DFT results

According to r2SCAN, AuInGa3 in P21/m has a ρ × λ (worst axis) of 15.1 ×10⁻¹⁶ Ω m².

At the r2SCAN+rVV10 level, triclinic C26H32N10NiS2 in P-1, #2 shows a closest C–H contact distance of 1.07 angstrom, a closest C–N contact distance of 1.18 angstrom, a closest C–S contact distance of 1.63 angstrom and a closest Ni–N contact distance of 2.05 angstrom.

At the LDA level, trigonal ZnMoN2 in P3m1, #156 (remark: doubtful: it includes the strain energy of another functional's geometry) shows an E_form of -0.18 eV per atom.

At the r2SCAN+U level, olivine cobalt(III) phosphate shows a one-dimensional rms displacement of Co atoms at 0 K of 0.040 angstrom, a one-dimensional rms displacement of P atoms at 0 K of 0.040 angstrom and a one-dimensional rms displacement of O atoms at 0 K of 0.056 angstrom.

According to r2SCAN, Sc4FeIn3 in P4/mmm (remark: metallic, and in good metals electrons carry most of the heat) has a K/G of 2.26, a longitudinal acoustic velocity of 4.52 km s⁻¹, a vt of 2.39 km s⁻¹, an average sound velocity of 2.67 km s⁻¹, a Debye characteristic temperature of 289 K and a theoretical minimum κL of 0.68 W m⁻¹ K⁻¹.

At the r2SCAN + SOC level, electron carriers in monoclinic Cs2UO2Cl4 (cesium uranyl tetrachloride) in C2/m, #12 (remark: The electrons are so heavy that they may hop rather than move in bands, which the calculation assumes) shows an absolute Seebeck coefficient S(T = 900 K) at doping level N = 1e+18 cm⁻³ of -797 μV/K, an absolute Seebeck coefficient S(T = 900 K) at doping level N = 1e+19 cm⁻³ of -599 μV/K, an absolute Seebeck coefficient S(T = 900 K) at doping level N = 1e+20 cm⁻³ of -400 μV/K and an absolute Seebeck coefficient S(T = 900 K) at doping level N = 1e+21 cm⁻³ of -196 μV/K.

According to r2SCAN+rVV10, Ni(111) on CaO(001) (rock salt structure) (remark: this method failed a lab check: a work of adhesion's change between two substrates) has a work of separation of 0.990 J/m², an adhesion work (no more than twice the surface energy of the metal) of 0.994 J/m² and a contact angle θ of 127 °. In the lab, Ni on CaO shows a work of adhesion of 0.697 J/m² (liquid metal, sessile drop).

According to r2SCAN, monoclinic YMn9Fe3 in C2/m, #12 has an Y 4d projected DOS at the Fermi level (states/eV per Y atom) of 0.77, a Mn 3d projected DOS at the Fermi level (states/eV per Mn atom) of 0.44 and a Fe 3d projected DOS at the Fermi level (states/eV per Fe atom) of 0.60.

According to HSE06, orthorhombic FePd (iron palladium) in Pmma, #51 has a theoretical band gap of 0.00 eV.

At the r2SCAN level, rhombohedral Ba3Lu4O9 in R32, #155 shows a net magnetic moment μ of 0.00 μ_B/atom.

At the r2SCAN level, rhombohedral Zn3Al2 in R-3m, #166 shows a zinc 3d occupation number per atom of 10, a Zn 3d-band center vs. EF (occupied states) of -7.96 eV, an aluminum 3p occupation number per atom of 2.7 and an Al 3p-band center vs. EF (occupied states) of -4.56 eV.

At the r2SCAN level, CdTi(PO4)2 in C2/m shows a valence-band separation Ev1 − Ev2 of 0.39 eV.